formula & space group & case & theory & remark & result & experiment \\
\hline
Sr$_2$Rh$_4$NiBi$_3$ & P$\bar{4}$m2 & - & PBEsol+DMFT & - & coefficient of the T-linear term in the electronic heat capacity 24.55 mJ/(mol K²) & - \\
non-crystalline W$_{76}$Al$_{24}$ & - & - & r²SCAN & a learned potential made the glass; some cells are partly ordered & density of states N(E$_F$) 0.56 per eV per atom; bare linear-in-T coefficient of the electronic specific heat 1.6 ×10⁻⁴ k_B/K per atom & - \\
V$_4$W$_3$ & I4/mmm & [110]–[001] shear strain: +3.6% & PBEsol+DMFT & - & coefficient of the T-linear term in the electronic heat capacity 19.320 mJ/(mol K²) & - \\
Cu$_3$Zn$_2$Al$_8$ & Cmmm & - & r²SCAN & - & formation energy relative to the convex hull 82 meV per atom; cohesive energy E$_c$ 3.40 eV per atom; electronic density of states at the Fermi level N(E$_F$) 0.27 per eV per atom; bare Sommerfeld coefficient 8.3 mJ/(mol K²); density 4.40 g cm⁻³ & - \\
FeI2Cl2 & Cmmm & - & r2SCAN+U+rVV10 & - & formation energy relative to the convex hull 140 meV per atom; electronic density of states at the Fermi level N(E$_F$) 0.18 per eV per atom; bare Sommerfeld coefficient 2.05 mJ/(mol K²); density 4.21 g cm⁻³; energy of formation including the spin-orbit interaction -0.595 eV per atom & - \\
SrLaAu$_2$Ge$_2$ & Imm2 & - & r²SCAN & - & formation energy relative to the convex hull 19 meV per atom; cohesive energy E$_c$ 4.23 eV per atom; electronic density of states at the Fermi level N(E$_F$) 0.51 per eV per atom; bare Sommerfeld coefficient 7.20 mJ/(mol K²); density 8.62 g cm⁻³; energy of formation including the spin-orbit interaction -0.865 eV per atom & - \\
VCu$_2$ & Cmcm & - & PBEsol+DMFT & - & coefficient of the T-linear term in the electronic heat capacity 16.233 mJ/(mol K²) & - \\
zinc-blende InSb & F-43m & temperature: 800, phases: both & r2SCAN+rVV10 & - & enthalpy of fusion at 800 K from ab initio molecular dynamics 52.6 kJ/mol; first-principles MD volume change ΔV/V$_{cryst}$ on going from the crystalline to the molten state at 800 K -11 %; ρ$_{melt}$ at T = 800 K from ab initio MD 6.31 g cm⁻³; atom-averaged self-diffusivity in the molten state at 800 K from first-principles molecular dynamics 2.6 10⁻⁵ cm²/s; AIMD DOS at E$_F$ of the melt at 800 K 0.46 per eV and atom; AIMD crystal volume at 800 K 34.95 Å³ per atom & - \\
La$_2$PSe & Pmmn & - & r2SCAN+rVV10 & - & formation energy relative to the convex hull 6 meV per atom; cohesive energy E$_c$ 5.80 eV per atom; electronic density of states at the Fermi level N(E$_F$) 0.34 per eV per atom; bare Sommerfeld coefficient 3.16 mJ/(mol K²); density 5.78 g cm⁻³ & - \\
Er$_{11}$In$_6$Si$_4$ & I4/mmm & - & r²SCAN & - & formation energy relative to the convex hull 0.0 meV per atom; electronic density of states at the Fermi level N(E$_F$) 0.44 per eV per atom; bare Sommerfeld coefficient 21.6 mJ/(mol K²); density 8.54 g cm⁻³ & - \\
Zr$_5$N$_4$ & I4/m & - & PET-MAD corrected by r2SCAN, by thermodynamic integration & - & T$_m$ 3188 K; heat of fusion by a potential corrected by DFT 470.7 kJ/mol; solid-to-liquid volume change predicted by a DFT-corrected ML potential 16.6 % & - \\
Ni$_{13}$Pt$_3$ & Amm2 & - & r²SCAN & - & formation energy relative to the convex hull 23 meV per atom; cohesive energy E$_c$ 4.89 eV per atom; electronic density of states at the Fermi level N(E$_F$) 1.24 per eV per atom; bare Sommerfeld coefficient 46.9 mJ/(mol K²); density 12.08 g cm⁻³; energy of formation including the spin-orbit interaction -0.042 eV per atom & - \\
NbS$_2$ & R$\bar{3}$m & biaxial ε$_∥$ = -1.2%, (0001) plane & PBEsol+DMFT & - & coefficient of the T-linear term in the electronic heat capacity 4.668 mJ/(mol K²) & unstrained NbS2 (phase not stated): Sommerfeld coefficient 10.71 mJ/(mol K²) \\
TiV$_5$Ru$_6$ & Immm & - & r²SCAN & - & formation energy relative to the convex hull 25 meV per atom; cohesive energy E$_c$ 5.87 eV per atom; electronic density of states at the Fermi level N(E$_F$) 0.86 per eV per atom; bare Sommerfeld coefficient 24.2 mJ/(mol K²); density 9.26 g cm⁻³ & - \\
Ba$_3$Ga$_2$Ge$_2$ & Immm & - & r²SCAN & - & formation energy relative to the convex hull 0.0 meV per atom; cohesive energy E$_c$ 3.47 eV per atom; electronic density of states at the Fermi level N(E$_F$) 0.33 per eV per atom; bare Sommerfeld coefficient 5.46 mJ/(mol K²); density 5.29 g cm⁻³ & - \\
FeTi$_2$Si$_2$ & P4/mbm & - & PBEsol+DMFT & - & coefficient of the T-linear term in the electronic heat capacity 24.265 mJ/(mol K²) & - \\